Simulation summary

F-43m ZnSe(100) on F-43m AlSb(110); r2SCAN+rVV10 with HSE06 band edges; valence offset (film less substrate): -1.04 eV; conduction offset (film less substrate): -0.25 eV
zinc-blende gallium(III) arsenide (F-43m, #216), In_Ga–O_As pair; HSE; net spin moment (charge +1): 0 μB; net spin moment (charge -1): 0 μB
LiNbO3-type ZnTiO3 (R3c), O vacancy, in the growth that favours it most; r2SCAN with HSE06 band edges; formation energy with Fermi level at valence band top (charge +2): -4.35 eV; formation energy with Fermi level at valence band top (charge +1): -0.95 eV; formation energy with Fermi level at valence band top (charge 0): 2.17 eV; formation energy with Fermi level at valence band top (charge -1): 6.55 eV
triclinic C18H10F6 (P-1, #2); r2SCAN+rVV10; energy above hull: 291 meV/atom; cohesive energy: 5.26 eV/atom; density: 1.70 g/cm³
orthorhombic MoNi6Rh (Fmmm, #69); r²SCAN; states at the Fermi level: 0.90 per eV per atom
orthorhombic ZnMnSiO4 (Cmcm, #63); HSE; theoretical band gap: 3.3 eV
trigonal Sr2MgH6 (P-3m1, #164), point defect Mg_i, atomic chemical potentials pinned by the products of host decomposition; r2SCAN with HSE06 band edges (remark: further charges may be stable); formation energy with Fermi level at valence band top (charge +2): -4.43 eV
monoclinic CaCoN3 (C2/m, #12); r²SCAN; quadrupole coupling size (Co): 92.3 MHz; highest NQR line (Co): 19.2 MHz
rhombohedral Ba3YAl8 (R3m, #160); r²SCAN; states at the Fermi level: 0.41 per eV per atom
orthorhombic Ni5Rh6Ga (Immm, #71); r²SCAN; plasma frequency: 4.79 eV; rms Fermi velocity: 3.32 ×10⁵ m/s; resistivity times mean free path: 9.36 ×10⁻¹⁶ Ω m²; lowest plasma frequency: 4.55 eV; highest plasma frequency: 4.97 eV; resistivity times mean free path along best axis: 8.72 ×10⁻¹⁶ Ω m²
rhombohedral CsAcPo2 (R-3m, #166); r2SCAN+rVV10; energy above hull: 0.0 meV/atom; cohesive energy: 3.90 eV/atom; density: 6.71 g/cm³; formation energy with spin-orbit coupling: -1.434 eV/atom
monoclinic Y4CoZn (C2/c, #15); r²SCAN; elastic constant (C44): 20.4 GPa; elastic constant (C55): 24.9 GPa; elastic constant (C66): 18.3 GPa; elastic constant (C15): 8.3 GPa; elastic constant (C25): -1.7 GPa; elastic constant (C35): -10.1 GPa